First-principles data

- barium hafnium phosphide (BaHfP₂) [R3̄m, No. 166]: v2-sregTM density of states within about 0.2 eV of the Fermi level 0.160 states/eV per atom, mean Fermi velocity 4.961 10⁵ m/s
- Hf-Pt-Zn-Cu compound HfPtZnCu [I4̄m2, No. 119]: PBEsol (remark: without LO-TO splitting) top optical phonon 196 cm-1
- tantalum molybdenum boride (TaMo₂B₂) [P4/mbm, No. 127]: r²SCAN elastic constant (C11) 574 GPa, elastic constant (C12) 152 GPa, elastic constant (C13) 173 GPa, elastic constant (C33) 542 GPa, elastic constant (C44) 188 GPa, elastic constant (C66) 154 GPa
- Sr-Cu-Al compound SrCu₂Al₃ [P6/mmm, No. 191]: r²SCAN spin polarisation of the current, negative for the minority spin 0.00 %, lowest plasma frequency of any direction 5.28 eV, highest plasma frequency of any direction 5.32 eV, resistivity times mean free path 15.6 10⁻¹⁶ Ω m², resistivity times mean free path, along the best axis 15.4 10⁻¹⁶ Ω m², resistivity times mean free path, along the worst axis 16.0 10⁻¹⁶ Ω m²
- C7H8Br2Pd [Pnma]: r²SCAN+rVV10 nearest neighbours (C–H) 1.08 Å, nearest neighbours (Pd–C) 2.16 Å, nearest neighbours (Pd–Br) 2.45 Å
- F-43m InSb(110) on F-43m YPtSb(110): r²SCAN+rVV10 work of separation 1.57 J/m², shortest distance across 2.80 Å, interface dipole 0.234 eV
- K₂UBr₄F₂ [C2/m, No. 12]: r²SCAN+U energy above hull 45 meV/atom, density 4.20 g/cm³
- η-carbide-type Ti₄Cu₂O: r²SCAN permittivity at 633 nm (ε1) 4.5, permittivity at 633 nm (ε2) 20
- tantalum niobium carbide (Ta₃NbC) [C2/m, No. 12], (110) face, 12.5 Å thick film: r²SCAN density of states within about 0.2 eV of the Fermi level 0.738 states/eV per atom
- LiGaSeS [Cc, No. 9]: r²SCAN bulk over shear modulus 2.01, longitudinal sound speed 4.50 km/s, transverse sound speed 2.46 km/s, mean sound speed 2.74 km/s, Debye temperature 293 K, minimum lattice thermal conductivity 0.68 W/(m K)
- glassy TiO₂-TeO₂ (molar ratio 35:65): r²SCAN (remark: a learned potential made the glass) static dielectric constant 27.756
- Ta54N [P-4m2], no spin: r²SCAN volume 17.9 Å³/atom
- copper americium bromide (CuAmBr₆) [C2/m, No. 12]: r²SCAN+rVV10 magnetisation 0.19 T, spin polarisation at Fermi level 100 %
- Y₅Si₃ (101̄0) covered by NbAs (001): r²SCAN+rVV10 shortest distance across 2.78 Å, contact potential 1.07 eV
- cesium silver chloride (Cs₂Ag₂Cl₅) [P4/mmm, No. 123]: r²SCAN+rVV10 states at the Fermi level 0.17 per eV per atom
- lithium lanthanum tungsten oxide (LiLa₂WO₆) [P2₁/c, No. 14]: HSE06 calculated least direct gap 1.74 eV
- sodium magnesium indium fluoride (NaMg₂InF₈) [Cmmm, No. 65]: r²SCAN field gradient Vzz (Na) -0.98 ×10²¹ V/m², field gradient's asymmetry (Na) 0.04, quadrupole coupling size (Na) 2.46 MHz, highest NQR line (Na) 1.23 MHz, field gradient Vzz (Mg) 1.00 ×10²¹ V/m², field gradient's asymmetry (Mg) 0.12
- Y6Co2Ir [C2/m]: r²SCAN energy of formation -0.25 eV/atom
- rubidium copper vanadium chloride (Rb₂CuVCl₆) [P3̄m1, No. 164]: r²SCAN+U+rVV10 net moment 0.20 μB/atom
- CsNa2VSe4 [I-42m]: r²SCAN+rVV10 hole mass (in the ab plane) 2.0 m_e, hole mass (along c) 1.5 m_e
- ScSiGeTaO₈ [I4̄m2, No. 119], biaxial ε∥ = +0.8%, (001) plane: PET-MAD-S 1.6 (machine-learned potential) volume 10.9 Å³/atom
- C-type Y₂O₃, substitutional Zn on the Y site, 24d (0.28, 0, 0.25), at the defect's most favourable chemical potentials: r²SCAN with HSE06 band edges formation energy with Fermi level in mid gap 1.13 eV
- calcium vanadium oxide (Ca₂V₂O₇) [P1̄, No. 2], holes in the valence band: HSE06 with spin–orbit coupling (remark: The holes are so heavy that they may hop rather than move in bands, which the calculation assumes) Seebeck coefficient at 300 K (doping 1e+18 per cm³) 697 μV/K, Seebeck coefficient at 300 K (doping 1e+19 per cm³) 499 μV/K, Seebeck coefficient at 300 K (doping 1e+20 per cm³) 303 μV/K, Seebeck coefficient at 300 K (doping 1e+21 per cm³) 125 μV/K
- Si₂S₃O [C2, No. 5], biaxial ε∥ = +2%, (010) plane: HSE12s volume 21.3 Å³/atom